compound; symmetry; theory; isochoric heat capacity (50 K) [J/(mol K)]; isochoric heat capacity (100 K) [J/(mol K)]; isochoric heat capacity (200 K) [J/(mol K)]; isochoric heat capacity (298 K) [J/(mol K)]; isochoric heat capacity (600 K) [J/(mol K)]; isochoric heat capacity (1000 K) [J/(mol K)]; experiment
praseodymium pentaphosphide (PrP5); P2₁/m, no. 11; r2SCAN meta-GGA; 28.2; 64.8; 109.2; 127.8; 143.4; 147.6; -
ScCoCa₃O₆; R3̄c, no. 167; r²SCAN+U; 15; 74; 167; 213; 256; 267; -
Os₄Sr₇O₁₉; C2/m, no. 12; r2SCAN meta-GGA; 138; 306; 501; 600; 702; 732; -
MnCoAsO₆; C2/c, no. 15; r²SCAN+U; 9.9; 44.1; 113.4; 156.6; 203.4; 216.0; -
GeTeSe; P2₁/m, no. 11; r²SCAN+rVV10; 34.8; 57.9; 69.6; 72.3; 74.1; 74.7; -
rock salt manganese(II) oxide (MnO); Fm3̄m, no. 225; r²SCAN+U; 5.8; 19.8; 36.6; 42.8; 48.0; 49.2; heat capacity 45 J/(mol K) (298 K)
Zr₂SbP; P6₃/mmc, no. 194; r2SCAN meta-GGA; 22.4; 55.6; 82.4; 91.2; 97.6; 98.8; -
Rb2Ti(IO3)6; R-3; r2SCAN meta-GGA; 148; 286; 443; 526; 624; 653; -